Calculated properties

[r²SCAN] monoclinic Hf3Zr2As2 in #12: mean atoms-in-molecules (AIM) basin volume for Hf = 19.6 Å³, mean atoms-in-molecules (AIM) basin volume for Zr = 17.8 Å³, mean atoms-in-molecules (AIM) basin volume for As = 23.5 Å³
[r2SCAN+U] orthorhombic BaLuCo4O7 in #33: mean atoms-in-molecules (AIM) basin volume for Ba = 24.2 Å³, mean atoms-in-molecules (AIM) basin volume for Lu = 11.8 Å³, mean atoms-in-molecules (AIM) basin volume for Co = 10.5 Å³, mean atoms-in-molecules (AIM) basin volume for O = 13.7 Å³
[r2SCAN+rVV10] triclinic C17H13Cl2NO4 in #2: mean atoms-in-molecules (AIM) basin volume for C = 9.4 Å³, mean atoms-in-molecules (AIM) basin volume for H = 6.1 Å³, mean atoms-in-molecules (AIM) basin volume for O = 15.2 Å³, mean atoms-in-molecules (AIM) basin volume for N = 15.0 Å³, mean atoms-in-molecules (AIM) basin volume for Cl = 30.5 Å³
[r²SCAN] monoclinic Pd6AuZn in #12: mean atoms-in-molecules (AIM) basin volume for Pd = 15.3 Å³, mean atoms-in-molecules (AIM) basin volume for Au = 17.2 Å³, mean atoms-in-molecules (AIM) basin volume for Zn = 11.2 Å³
[r²SCAN] cubic MgSc6S8 in #225: mean atoms-in-molecules (AIM) basin volume for Mg = 5.4 Å³, mean atoms-in-molecules (AIM) basin volume for Sc = 10.5 Å³, mean atoms-in-molecules (AIM) basin volume for S = 26.5 Å³
[r2SCAN+rVV10] Tl5US5 in C2/m: mean atoms-in-molecules (AIM) basin volume for Tl = 31.6 Å³, mean atoms-in-molecules (AIM) basin volume for U = 18.9 Å³, mean atoms-in-molecules (AIM) basin volume for S = 27.6 Å³
[r2SCAN+rVV10] rhombohedral GST-124 in #160: mean atoms-in-molecules (AIM) basin volume for Ge = 21.7 Å³, mean atoms-in-molecules (AIM) basin volume for Sb = 25.7 Å³, mean atoms-in-molecules (AIM) basin volume for Te = 36.2 Å³
[r²SCAN] Na2YHgF8 in P-1: mean atoms-in-molecules (AIM) basin volume for Na = 8.0 Å³, mean atoms-in-molecules (AIM) basin volume for Y = 12.0 Å³, mean atoms-in-molecules (AIM) basin volume for Hg = 15.7 Å³, mean atoms-in-molecules (AIM) basin volume for F = 14.4 Å³
[r²SCAN] hexagonal NbNi6Cu in #187: mean atoms-in-molecules (AIM) basin volume for Nb = 12.2 Å³, mean atoms-in-molecules (AIM) basin volume for Ni = 11.4 Å³, mean atoms-in-molecules (AIM) basin volume for Cu = 10.7 Å³
[r2SCAN+rVV10] C2H9N4O4PS in P-1: mean atoms-in-molecules (AIM) basin volume for C = 6.0 Å³, mean atoms-in-molecules (AIM) basin volume for H = 2.4 Å³, mean atoms-in-molecules (AIM) basin volume for P = 2.9 Å³, mean atoms-in-molecules (AIM) basin volume for O = 16.9 Å³, mean atoms-in-molecules (AIM) basin volume for N = 16.1 Å³, mean atoms-in-molecules (AIM) basin volume for S = 33.4 Å³
[r²SCAN] rhombohedral thallium sesquioxide in #167: mean atoms-in-molecules (AIM) basin volume for Tl = 16.3 Å³, mean atoms-in-molecules (AIM) basin volume for O = 13.1 Å³
[r²SCAN] tetragonal LaNiPdGe2 in #129: mean atoms-in-molecules (AIM) basin volume for La = 20.8 Å³, mean atoms-in-molecules (AIM) basin volume for Ni = 14.8 Å³, mean atoms-in-molecules (AIM) basin volume for Pd = 19.2 Å³, mean atoms-in-molecules (AIM) basin volume for Ge = 17.9 Å³